DFT results

film of B2 YAg(111) on hexagonal La(0001) / r2SCAN+rVV10 / work of separation 1.89 J m⁻² / shortest film–substrate distance 3.00 Å / work function difference (film minus the substrate) 0.05 eV
NiSnS in #29 / r2SCAN / stiffness matrix element C44 47.8 GPa / stiffness matrix element C55 65.2 GPa / stiffness matrix element C66 52.4 GPa
Na₂PtF₆ (sodium hexafluoroplatinate(IV)) in #164 / SCAN (remark: doubtful) / CBM effective mass 1.76 m_0
HfIrAl₅ in #123 / r2SCAN / imaginary part of the interband dielectric function at 3 eV 14 / imaginary part of the interband dielectric function at 5 eV 11
Zn(NH₃)CO₃ in #33 / r2SCAN+rVV10 shifted to the HSE06 gap / long-wavelength refractive index 1.56 / optical permittivity ε_opt 2.43 / real part of the complex refractive index at 589 nm 1.57 / zero-frequency electronic birefringence Δn(0) 0.089 / birefringence at a wavelength of 589 nm 0.093 / Abbe number Vd 65
C20H16Cl4Cu4As4 in P-1 / r2SCAN+D3(BJ) / lowest zone-center optical phonon frequency (negative if imaginary) 30.51 cm-1
EuAuIn2 in Cmcm, (001) surface, ending in In over EuAu / r2SCAN / site-projected magnetic moment of the outermost Eu atoms 6.91 Bohr magnetons
AgCu2TaSe4 in P-42m, Mg on Cu's site / HSE06 (remark: further charges may be stable) / ε(+/0) − Ev 1.71 eV / Ec − ε(+/0) 0.60 eV
Na₄B₂O₅ in #15, hole carriers / HSE06 + spin-orbit coupling (remark: The holes are so heavy that they may hop rather than move in bands, which the calculation assumes) / Seebeck coefficient (1e+18 cm⁻³ doping, 600 K) 864 μV/K / Seebeck coefficient (1e+19 cm⁻³ doping, 600 K) 666 μV/K / Seebeck coefficient (1e+20 cm⁻³ doping, 600 K) 467 μV/K / Seebeck coefficient (1e+21 cm⁻³ doping, 600 K) 266 μV/K
Be3SiPS2Cl3 in I212121 / HSE06 / theoretical energy band gap 4.25 eV
FeRhPt₄ in #38, using the FeRhNi₄ cell parameters / PBEsol+DMFT / largest long-lived d-shell local moment in the paramagnetic state 1.951 Bohr magnetons / largest instantaneous d-shell magnetic moment 2.417 Bohr magnetons
Sc₂Ni₉Ga in #123, +2.4% biaxial strain parallel to (001) / PBEsol / a 3.721 Å / mass density 7.962 g cm⁻³ / mean NN distance 2.514 Å / distance from nickel to the closest atom in its first coordination shell 2.449 Å / longest center-to-vertex distance in the Ni coordination polyhedron 2.631 Å
Na₂CuAs in #63, neutral vacancy on the Cu sublattice (V_{Cu}), simulation box of 32 atoms / mBJ / theoretical energy of the lowest unoccupied state relative to the highest occupied state 0.000 eV
InTiVBr₆ in #5 / r2SCAN+U+rVV10 / electron effective mass me* at 21° from the (001) normal 4.8 m_0 / effective electron mass at 21° to the a direction 7.6 m_0 / electron effective mass along b 16 m_0
C₉H₁₀O₂ in #4 / r2SCAN+rVV10 / electron density-of-states effective mass 3.7 m_0 / effective DOS Nc (T = 300 K) 1.8e+20 cm^-3 / energy distance from the lowest conduction band to the next 0.01 eV / hole effective mass mp* 3.4 m_0 / mdh* 6.3 m_0 / effective density of states in the valence band at 300 K 4e+20 cm^-3
Mg₆CdZnO₈ in #123, interstitial H atom (Hᵢ) / r2SCAN with HSE06 band edges / ε(+/-) − Ev 2.65 eV / Ec − ε(+/-) 0.32 eV